First-principles data

At the HSE level, Pb₂AlNbO₆ (Pmm2) shows a formation energy of -2.15 eV atom⁻¹.
At the Meep, on r²SCAN level, Ti₂AlC MAX phase shows a 365 nm extinction ratio as a wire-grid polarizer of 30.1 dB and a wire-grid polarizer transmittance at 365 nm of 65 %.
At the r²SCAN level, Fe₅Ir₄ (I4/mmm) shows a calculated band gap including spin-orbit coupling of 0.00 eV.
At the r²SCAN, from the Fermi surface level, MgAuSb (F-43m) shows an average plasma frequency of 2.58 eV.